Calculated properties

Within r2SCAN meta-GGA, Ba1 Ca2 Cu2 Si2 (R-3m) (on the lattice of BaCa2Cu2Ga2) is found to have a mean distance to the closest neighbouring atom of 2.795 Å and a ⟨d⟩ from the Si site to its 3 NNs of 2.533 Å. Within r²SCAN+U, Li4 O16 Sb2 Ti3 V3 (P1) is found to have a mean atomic volume of 11.4 A^3/atom. Within r²SCAN+rVV10, Br2 C1 Sc2 (R-3m) is found to have a ΔE_hull of 0.0 meV/atom, a cohesive energy of the solid of 5.35 eV atom⁻¹ and a crystallographic density D_x of 4.38 g cm⁻³. Pd2 Se3 Tl1 (P-3m1) was studied in DFT (PBEsol), where its Wulff-averaged surface energy equals 0.329 J/m2, its surface area fraction of the dominant form on the equilibrium crystal shape equals 64 %, its flatness of the Wulff construction equals 4.08, its elongation ratio of the Wulff shape equals 1, its Wulff crystal sphericity equals 0.65 and its E_f of a 5 nm nanoparticle equals -0.311 eV atom⁻¹. Mo2Co4PtGeSi4 (I4mm) was studied in DFT (PBEsol), where its crystallographic density D_x equals 9.260 g cm⁻³, its mean distance to the closest neighbouring atom equals 2.420 Å, its a-axis length equals 3.948 Å, its length of lattice vector c equals 18.58 Å and its ⟨d⟩ from the Mo site to its 13 NNs equals 2.739 Å. Within r²SCAN+rVV10, a CsCl-type SmRh(111)/rhombohedral Sb2Te2Se(0001) stack (remark: this method failed a lab check: work of separation) is found to have a work of separation per unit area of 1.74 J/m2. SiS (silicon(II) sulfide) (Cmc21) was studied in r²SCAN+rVV10 shifted to the HSE06 gap, where its calculated energy difference ΔE (absorption onset minus band gap) equals 0.14 eV, its direct-transition absorption onset at α = 10 × 10⁴ cm⁻¹ equals 4.23 eV and its η_max of an ideal 0.5 μm thick solar cell (direct transitions only) equals 24.5 %. Within r²SCAN+SOC, holes in TlVO2(SO4)·3H2O (P21) (remark: The holes are so heavy that they may hop rather than move in bands, which the calculation assumes) is found to have a Seebeck coefficient α for a doping density of 1e+18/cm³ at 300 K of 750 μV/K, a Seebeck coefficient α for a doping density of 1e+19/cm³ at 300 K of 552 μV/K, a Seebeck coefficient α for a doping density of 1e+20/cm³ at 300 K of 354 μV/K and a Seebeck coefficient α for a doping density of 1e+21/cm³ at 300 K of 159 μV/K. Co1 Ga1 O5 Sr2 (Cmc21) was studied in r²SCAN+U, where its energy separation to the next valence band of the same spin equals 0.00 eV. Within DFT-LDA, Ge2 Se5 Sn4 Te1 (P3m1) is found to have a calculated VBM–CBM gap of 0.33 eV. Within WC, LaPd2Al3 (P6/mmm) is found to have an average DOS within approximately ±0.2 eV of the Fermi level of 0.480 states/eV per atom. Cd2Ir2O7 pyrochlore was studied in r²SCAN+rVV10 (remark: the magnetic order is undecided), where its net magnetic moment μ equals 0.08 Bohr magnetons per atom.